When K2UCl5 (Pnma) is calculated with r2SCAN+U, the E_hull is 0.0 meV/atom and the mass density is 3.62 g cm⁻³.

When C8H24InPSi2 (P-1) is calculated with r2SCAN+rVV10, the E_hull is 72 meV/atom, the cohesive energy of the solid is 3.91 eV/atom and the mass density is 1.51 g cm⁻³.

When CsPmGeBr6 (P312) is calculated with r2SCAN+rVV10 (remark: 4f levels left out), the E_hull is 70 meV/atom and the mass density is 3.82 g cm⁻³.

When K3Sr2RhO6 (C2/m) is calculated with r2SCAN, the E_hull is 15 meV/atom, the cohesive energy of the solid is 4.22 eV/atom and the mass density is 4.24 g cm⁻³.

We ran r2SCAN+rVV10 on CaMnTe2 (P-3m1) and found that its E_hull is 60 meV/atom, its cohesive energy of the solid is 3.86 eV/atom, its mass density is 5.16 g cm⁻³ and its formation energy per atom including spin-orbit coupling is -1.178 eV/atom.

We ran r2SCAN+U on KCuCrF6 (P2_1/c) and found that its E_hull is 0.0 meV/atom and its mass density is 3.68 g cm⁻³.

We ran r2SCAN on AgGeF5 (C2/c) and found that its E_hull is 0.0 meV/atom, its cohesive energy of the solid is 3.84 eV/atom and its mass density is 4.40 g cm⁻³.

When CsGaHP3O10 (P2/c) is calculated with r2SCAN, the E_hull is 0.0 meV/atom, the cohesive energy of the solid is 5.05 eV/atom and the mass density is 3.27 g cm⁻³. Measurements on CsGaHP3O10 (orthorhombic) find a density of 3.302 g/cm³ (calculated from X-ray cell).

When Tl4Nd3BiS8 (R-3m) is calculated with r2SCAN+rVV10 (remark: 4f levels left out), the E_hull is 2 meV/atom, the mass density is 6.49 g cm⁻³ and the formation energy per atom including spin-orbit coupling is -1.333 eV/atom.

When C9H13Cl2CoNS2 (P-1) is calculated with r2SCAN+rVV10, the E_hull is 144 meV/atom, the cohesive energy of the solid is 4.43 eV/atom and the mass density is 1.81 g cm⁻³.

We ran r2SCAN+rVV10 on Fe2Ga2S5 (P-3m1) and found that its E_hull is 51 meV/atom, its cohesive energy of the solid is 4.13 eV/atom and its mass density is 4.02 g cm⁻³.

We ran r2SCAN on YAlWO6 (P-31c) and found that its E_hull is 28 meV/atom, its cohesive energy of the solid is 6.71 eV/atom, its mass density is 6.22 g cm⁻³ and its formation energy per atom including spin-orbit coupling is -3.068 eV/atom.

We ran r2SCAN+rVV10 on RbHg2InTe4 (I222) and found that its E_hull is 24 meV/atom, its cohesive energy of the solid is 2.38 eV/atom, its mass density is 6.14 g cm⁻³ and its formation energy per atom including spin-orbit coupling is -0.507 eV/atom.

When Na8Bi2Se (Immm) is calculated with r2SCAN+rVV10, the E_hull is 31 meV/atom, the cohesive energy of the solid is 2.20 eV/atom, the mass density is 3.75 g cm⁻³ and the formation energy per atom including spin-orbit coupling is -0.661 eV/atom.

When Tl9ScTe6 (I4/m) is calculated with r2SCAN+rVV10, the E_hull is 2 meV/atom, the cohesive energy of the solid is 3.05 eV/atom, the mass density is 8.67 g cm⁻³ and the formation energy per atom including spin-orbit coupling is -0.466 eV/atom.

We ran r2SCAN on NpP2BrO8 (P-1) and found that its E_hull is 67 meV/atom, its cohesive energy of the solid is 5.21 eV/atom, its mass density is 4.23 g cm⁻³ and its formation energy per atom including spin-orbit coupling is -2.292 eV/atom.